Calculated properties

DFT-r2SCAN run on Mo2RhAg [No. 47] finished: unit cell volume (Z = 1) = 61.01 Å³, volume per atom = 15.25 Å³
DFT-r2SCAN run on UNiIr [No. 74] finished: unit cell volume (12 atoms) = 193.8 Å³
DFT-PBE run on GeSi3C3Sn [P3m1] finished: unit cell volume (Z = 1) = 114.3 Å³
DFT-HSE06 run on ZnAlGaSeTe3 [No. 1] finished: unit cell volume (7 atoms) = 205.2 Å³, volume per atom = 29.31 Å³